We ran r²SCAN on orthorhombic intermetallic FeIr$_3$Zn$_2$ in Cmmm, No. 65 and found that its Fe spin moment magnitude (with SOC) is 3.35 Bohr magnetons.
When trigonal Cs$_3$Li$_2$PuBr$_8$ (cesium lithium plutonium bromide) in P$\bar{3}$m1, No. 164 is calculated with r2SCAN+U, the depth of the other spin channel's band edge below the valence band maximum is 0.01 eV and the opposite-spin conduction band edge above the CBM is 1.70 eV.
When orthorhombic BaCdS$_2$ (barium cadmium sulfide) in Pnma, No. 62 is calculated with Boltzmann equation in r2SCAN, the r2SCAN BTE coherent share of κ$_{lat}$ at 300 K is 13.90 %, the κ$_{ph}$ anisotropy ratio (max/min, 300 K, r2SCAN-BTE) is 1.79, the κ$_{lat}$ along the lowest-conductivity axis (T = 300 K, BTE, r²SCAN) is 0.92 W m-1 K-1, the r2SCAN BTE mode-averaged phonon linewidth normalized by frequency at 300 K is 4.14 % and the average κ$_L$ (r2SCAN, 300 K) is 1.2 W m-1 K-1.
When orthorhombic Bi$_3$CuO$_6$ (bismuth copper oxide) in Cmc2$_1$, No. 36 is calculated with HSE06, the size of the largest magnetic moment inside any copper atomic sphere is 0.52 Bohr magnetons and the size of the largest magnetic moment inside any oxygen atomic sphere is 0.13 Bohr magnetons.
We ran r²SCAN on tetragonal intermetallic La$_4$MgIn$_3$ in I4/mmm, No. 139 and found that its Fermi-level density of states is 0.86 per eV per atom.
When tetragonal intermetallic TiTaCu in P4/nmm, No. 129 (at a pressure of 9 GPa) is calculated with rVV10, the DOS near E$_F$ (about ±0.2 eV) is 0.925 states/eV per atom.
We ran AM05 on tin incorporated on the antimony sublattice (SnSb) in Li2RbSbBr6 in R-3 (sublattice concentration 1/4) and found that its calculated largest spacing between adjacent energy levels near the Fermi level is 2.055 eV and its calculated energy of the lowest unoccupied state relative to the highest occupied state is 0.116 eV.
When orthorhombic NaIn(SeO$_3$)$_2$ in Pnma, No. 62 is calculated with r²SCAN, the electron effective mass m* is 0.91 m_e.
We ran r2SCAN+rVV10 with HSE06 band edges on interstitial Sb in Sb2Te2S in R-3m (remark: further charges may be stable) and found that its trap level E$_t$ − E$_v$ (+2/+3) is 0.45 eV, its trap depth E$_c$ − E$_t$ (+2/+3) is 0.01 eV, its trap level E$_t$ − E$_v$ (+1/+2) is 0.45 eV, its trap depth E$_c$ − E$_t$ (+1/+2) is 0.00 eV, its trap level E$_t$ − E$_v$ (0/+1) is 0.46 eV and its trap depth E$_c$ − E$_t$ (0/+1) is 0.00 eV.
When Ni2PdTiO6 in R3 is calculated with r2SCAN+U, the rms displacement of Ni along c at 298 K is 0.066 Å, the Ni RMS displacement ⊥ c at 298 K is 0.063 Å, the rms displacement of Pd along c at 298 K is 0.049 Å, the Pd RMS displacement ⊥ c at 298 K is 0.048 Å, the rms displacement of Ti along c at 298 K is 0.060 Å and the Ti RMS displacement ⊥ c at 298 K is 0.062 Å.
When EuAu2Ge2 in I4/mmm is calculated with r²SCAN, the net magnetization is 0.0 μB per atom.
We ran r²SCAN on tetragonal La$_2$Pd$_4$AsP$_3$ in P$\bar{4}$m2, No. 115 and found that its bulk modulus is 128 GPa.
We ran r²SCAN on a Ru-on-Rh substitution (next to 12 Rh) in cubic intermetallic TaRh$_7$ in Fm$\bar{3}$m, No. 225 (1 in every 28 substituted) and found that its substitution energy is -0.1 eV.
We ran r²SCAN on rhombohedral BaZnCr$_2$O$_8$ (barium zinc chromium oxide) in R$\bar{3}$, No. 148 and found that its Frohlich constant for electrons is 8.26, its Frohlich coupling strength for holes is 7.04 and its average longitudinal optical (LO) phonon energy is 38 meV.
We ran r²SCAN on monoclinic intermetallic Zr$_2$CoNi$_6$ in C2/m, No. 12 and found that its density ρ is 8.62 g/cm³, its energy relative to the most stable decomposition products is 35 meV atom⁻¹, its energy of cohesion is 5.25 eV per atom and its total density of states (TDOS) at E$_F$ is 0.82 per eV per atom.
We ran r²SCAN on La2InAl2 in P4/mbm and found that its La 5d contribution to N(E$_F$) in states per eV per La atom is 1.12, its La 4f contribution to N(E$_F$) in states per eV per La atom is 0.10, its In 5s contribution to N(E$_F$) in states per eV per In atom is 0.058, its In 5p contribution to N(E$_F$) in states per eV per In atom is 0.25 and its Al 3p contribution to N(E$_F$) in states per eV per Al atom is 0.72.